Calculated properties

Sr3PbTe4 in #47
functional: GAM
average high-frequency dielectric constant: 7.911
long-wavelength index of refraction (isotropic average): 2.813

Ba3SrHf2SeS7 in #1
functional: r2SCAN
average high-frequency dielectric constant: 4.418
long-wavelength index of refraction (isotropic average): 2.102

AsSeCl in #12
functional: EV93
average high-frequency dielectric constant: 7.192
long-wavelength index of refraction (isotropic average): 2.682

LiMgP in #186
functional: HLE16
average high-frequency dielectric constant: 6.204
long-wavelength index of refraction (isotropic average): 2.491
refractive index difference n_e − n_o: 0.039

SrMg2As2O8 in #148
functional: r2SCAN
average high-frequency dielectric constant: 3.015
long-wavelength index of refraction (isotropic average): 1.736
refractive index difference n_e − n_o: -0.015

ordered AgBr0.5Cl0.5 in #65
functional: PBEsol
remark: doubtful
average high-frequency dielectric constant: 4.324
long-wavelength index of refraction (isotropic average): 2.079

AlBiO4 in #152
functional: PBEsol
remark: doubtful
average high-frequency dielectric constant: 4.276
long-wavelength index of refraction (isotropic average): 2.068

PbZn3O4 in #115
functional: PBEsol
remark: doubtful
average high-frequency dielectric constant: 6.707
long-wavelength index of refraction (isotropic average): 2.590